Sr₃ZrTi₂O₉ (P4/mmm) by DFT-PBE → unit cell volume 195.6 Å³, number of formula units Z 1, volume per atom 13.04 Å³
Ba2RuZnN (P4/mmm) by DFT-HSE06 → unit-cell volume 125.2 Å³, number of atoms in the cell 5
TaNbN₂ (P3m1) by DFT-PBEsol → unit-cell volume (12 atoms) 154.0 Å³
Li₂SrI₄ (C2/m) by DFT-PBEsol → cell volume 526.8 Å³, number of formula units Z 2
C40 NbSi2 (P6422) by DFT-PBE → cell volume V 132.6 Å³, number of formula units Z 3
K₄Ge(P₂S₆)₂ (C2/c) by revPBE+D3 → unit cell volume (84 atoms) 2052 Å³
ScRh₂Sb (P4/mmm) by DFT-r2SCAN → volume of the unit cell 66.64 Å³, number of atoms in the cell 4, volume per atom 16.66 Å³
AlB₂P₃ (P3m1) by rev-vdW-DF2 → cell volume V (6 atoms) 86.76 Å³
Hg₃S₂Se (Cm) by MACE-MPA-0 (machine-learned potential) → volume of the unit cell 681.5 Å³, number of formula units Z 4, volume per atom 28.39 Å³
gallium(III) nitride (P6₃/mmc) by DFT-r2SCAN → volume of the unit cell (4 atoms) 38.52 Å³
CaYNi₂As₂ (P3̄m1) by DFT-r2SCAN → volume of the unit cell (Z = 1) 112.1 Å³
WSSe (P-6m2) by DFT (LDA) → conventional cell volume 110.1 Å³, number of formula units Z 2, volume per atom 18.35 Å³
BaSr₂(AsO₄)₂ (R3̄m) by DFT-r2SCAN → volume of the unit cell (hexagonal axes, 39 atoms) 562.8 Å³, volume per atom 14.43 Å³
ThNbRh (P4/nmm) by r2SCAN+rVV10 → cell volume (6 atoms) 128.3 Å³
Cs2TiS3 (Cmcm) by r2SCAN+rVV10 → unit cell volume 735.4 Å³, number of atoms in the cell 24
CaNi₂O₂ (I4₁/amd) by DFT-r2SCAN → conventional cell volume (Z = 4) 258.6 Å³, volume per atom 12.93 Å³
Bi₂CdMnO₆ (C2/c) by r2SCAN+U → cell volume V 517.6 Å³, number of atoms in the cell 40
Cu₂TiTe₃ (Imm2) by DFT-HSE06 → volume of the unit cell (Z = 2) 331.1 Å³, volume per atom 27.59 Å³
C₆H₁₀F₆N₂Si (P2/c) by rVV10 → volume of the unit cell (50 atoms) 468.3 Å³
NaFeSnO₄ (Pmc2₁) by r2SCAN+U → cell volume 315.6 Å³, number of atoms in the cell 28
AlInGa2O6 (R3) by DFT (LDA) → unit-cell volume (hexagonal axes, 30 atoms) 298.6 Å³
Bi2SbS2 (C2/m) by MACE-MPA-0 (machine-learned potential) → volume of the conventional unit cell (20 atoms) 584.8 Å³
Mo₂Fe₂NiSi₄ (P3m1) by DFT-PBEsol → unit cell volume (Z = 1) 122.3 Å³
Hf2ZrTaSi2 (Fmm2) by PET-OMAD-S (machine-learned potential) → unit cell volume 424.7 Å³, number of formula units Z 4
Ti₂PBi (P6₃/mmc) by MS2 → volume of the conventional unit cell 147.8 Å³, number of formula units Z 2
1T-manganese diselenide (P3̄m1) by DFT-r2SCAN → unit cell volume (Z = 1) 66.48 Å³, volume per atom 22.16 Å³
TiIr2 (C2/m) by DFT-PBEsol → unit cell volume 171.8 Å³, number of formula units Z 4
In₃PAsSb (P3m1) by DFT-PBEsol → volume of the conventional unit cell (6 atoms) 175.9 Å³, volume per atom 29.31 Å³
zirconium dodecaboride (Fm3̄m) by r2SCAN+D4 → conventional cell volume (Z = 4) 400.9 Å³
Cu₃Ni₃In₂Sb₂ (Pmm2) by PET-OMat-S (machine-learned potential) → volume of the conventional unit cell (Z = 1) 166.2 Å³
Cs₂Cu₃SnF₁₂ (R3̄m) by r2SCAN+U → cell volume (hexagonal axes, Z = 3) 892.6 Å³
TiB₃ (R3̄m) by DFT-r2SCAN → unit cell volume (hexagonal axes) 204.2 Å³, number of formula units Z 6